Computed values

[r2SCAN] AuCe2P3 (space group #62): resistivity × MFP, worst axis = 123 ×10⁻¹⁶ Ω m², charge-current spin polarization P_j = -2 %
[r2SCAN] CoP2Ti6 (space group #189): resistivity × MFP, worst axis = 53.6 ×10⁻¹⁶ Ω m²
[r2SCAN] NNi2RuZn (space group #123): resistivity × MFP, worst axis = 33.5 ×10⁻¹⁶ Ω m², charge-current spin polarization P_j = 18 %
[r2SCAN] Al3IrNi2Ti3 (space group #189): resistivity × MFP, worst axis = 79.4 ×10⁻¹⁶ Ω m², charge-current spin polarization P_j = 25 %
[r2SCAN] CuP2Sm (space group #139): resistivity × MFP, worst axis = 244 ×10⁻¹⁶ Ω m²
[r2SCAN] Co3U (space group #166): resistivity × MFP, worst axis = 20.9 ×10⁻¹⁶ Ω m², charge-current spin polarization P_j = 57 %
[r2SCAN] Ni9Si2Ta (space group #123): resistivity × MFP, worst axis = 75.3 ×10⁻¹⁶ Ω m²
[r2SCAN+rVV10] Pu3Te4Y (space group #65): resistivity × MFP, worst axis = 33.0 ×10⁻¹⁶ Ω m², charge-current spin polarization P_j = -17 %
[r2SCAN] AsBa2NNi (space group #123): resistivity × MFP, worst axis = 532 ×10⁻¹⁶ Ω m², charge-current spin polarization P_j = -1 %
[r2SCAN] B5Ir3Mo2 (space group #44): resistivity × MFP, worst axis = 18.1 ×10⁻¹⁶ Ω m²
[r2SCAN] C2Mo3 (space group #167): resistivity × MFP, worst axis = 9.02 ×10⁻¹⁶ Ω m²
[r2SCAN+rVV10] Bi5SbY6 (space group #12): resistivity × MFP, worst axis = 75.3 ×10⁻¹⁶ Ω m²
[r2SCAN] Hf5FeRu4 (space group P4/mmm): resistivity × MFP, worst axis = 56.0 ×10⁻¹⁶ Ω m²
[r2SCAN] Hf2ScZr8 (space group #2): resistivity × MFP, worst axis = 22.6 ×10⁻¹⁶ Ω m²
[r2SCAN] AgCaZn (space group #44): resistivity × MFP, worst axis = 17.8 ×10⁻¹⁶ Ω m²
[r2SCAN] Al8Au3Y3 (space group #12): resistivity × MFP, worst axis = 26.6 ×10⁻¹⁶ Ω m²
[r2SCAN] Mo9NiSi6 (space group I-42m): resistivity × MFP, worst axis = 31.0 ×10⁻¹⁶ Ω m²
[r2SCAN] AlIn3Mg6 (space group #164): resistivity × MFP, worst axis = 12.1 ×10⁻¹⁶ Ω m²
[r2SCAN] Sc6Rh5Ag (space group Immm): resistivity × MFP, worst axis = 19.9 ×10⁻¹⁶ Ω m²
[r2SCAN+rVV10] La6P2Se3Si (space group #12): resistivity × MFP, worst axis = 28.5 ×10⁻¹⁶ Ω m²
[r2SCAN] Ir2TiZr2 (space group #71): resistivity × MFP, worst axis = 12.6 ×10⁻¹⁶ Ω m²
[r2SCAN] La2NS (space group R-3m): resistivity × MFP, worst axis = 20.3 ×10⁻¹⁶ Ω m²
[r2SCAN] Ni7AlAs2Te2 (space group I4/mmm): resistivity × MFP, worst axis = 76.4 ×10⁻¹⁶ Ω m²
[r2SCAN] AgAlSrZn2 (space group #44): resistivity × MFP, worst axis = 16.6 ×10⁻¹⁶ Ω m²
[r2SCAN] AuCuGa2Hf2 (space group #156): resistivity × MFP, worst axis = 49.6 ×10⁻¹⁶ Ω m²
[r2SCAN] C3Ta2Ti (space group #71): resistivity × MFP, worst axis = 9.86 ×10⁻¹⁶ Ω m²
[r2SCAN] S3Ta2 (space group #11): resistivity × MFP, worst axis = 76.8 ×10⁻¹⁶ Ω m²
[r2SCAN] CCo2CrGa (space group #123): resistivity × MFP, worst axis = 16.4 ×10⁻¹⁶ Ω m², charge-current spin polarization P_j = -15 %
[r2SCAN] Ag2Au3In2 (space group #12): resistivity × MFP, worst axis = 11.5 ×10⁻¹⁶ Ω m²
[r2SCAN+rVV10] Tl5TaSe6 (space group C2/m): resistivity × MFP, worst axis = 76.6 ×10⁻¹⁶ Ω m²
[r2SCAN] AuCaGa2Ir (space group #129): resistivity × MFP, worst axis = 22.8 ×10⁻¹⁶ Ω m²
[r2SCAN] AgCaLaY (space group #99): resistivity × MFP, worst axis = 60.5 ×10⁻¹⁶ Ω m², charge-current spin polarization P_j = 6 %